Q: What does DFT (r2SCAN) give for PtCu2Au (No. 65) (remark: metallic, and in good metals electrons carry most of the heat)?
A: The B/G is 3.21, the longitudinal speed of sound is 4.15 km/s, the transverse sound velocity is 1.95 km/s, the average speed of sound is 2.19 km/s, the Debye temperature (Θ_D) is 271 K and the κ_min is 0.77 W/(m K).

Q: What does DFT (r2SCAN) give for MnSe (P63mc)?
A: The B/G is 3.62, the longitudinal speed of sound is 4.01 km/s, the transverse sound velocity is 1.80 km/s, the average speed of sound is 2.03 km/s, the Debye temperature (Θ_D) is 207 K and the κ_min is 0.50 W/(m K).
In the lab, MnSe (cubic, Fm-3m) shows a Debye temperature of 360 K.

Task: estimate the DFT (r2SCAN) result for α-MoGe2 (remark: metallic, and in good metals electrons carry most of the heat).
Answer: B/G 1.38, longitudinal speed of sound 6.31 km/s, transverse sound velocity 3.83 km/s, average speed of sound 4.23 km/s, Debye temperature (Θ_D) 503 K and κ_min 1.2 W/(m K)

Q: What does r2SCAN+U give for Co3(AsO4)2 (P21/c)?
A: The B/G is 2.16, the longitudinal speed of sound is 6.22 km/s, the transverse sound velocity is 3.33 km/s, the average speed of sound is 3.72 km/s, the Debye temperature (Θ_D) is 494 K and the κ_min is 1.4 W/(m K).

Task: estimate the r2SCAN+rVV10 result for CsAlTe3 (No. 14).
Answer: B/G 2.38, longitudinal speed of sound 2.13 km/s, transverse sound velocity 1.10 km/s, average speed of sound 1.24 km/s, Debye temperature (Θ_D) 108 K and κ_min 0.21 W/(m K)

Task: estimate the DFT (r2SCAN) result for Y4Ir2Au (R-3m) (remark: metallic, and in good metals electrons carry most of the heat).
Answer: B/G 2.73, longitudinal speed of sound 3.96 km/s, transverse sound velocity 1.97 km/s, average speed of sound 2.21 km/s, Debye temperature (Θ_D) 230 K and κ_min 0.54 W/(m K)

Task: estimate the DFT (r2SCAN) result for Ba2SnOF6 (Cc).
Answer: B/G 2.23, longitudinal speed of sound 4.23 km/s, transverse sound velocity 2.24 km/s, average speed of sound 2.51 km/s, Debye temperature (Θ_D) 296 K and κ_min 0.76 W/(m K)

Q: What does DFT (r2SCAN) give for ScZrNiSi2 (No. 12) (remark: metallic, and in good metals electrons carry most of the heat)?
A: The B/G is 1.67, the longitudinal speed of sound is 7.06 km/s, the transverse sound velocity is 4.07 km/s, the average speed of sound is 4.52 km/s, the Debye temperature (Θ_D) is 535 K and the κ_min is 1.3 W/(m K).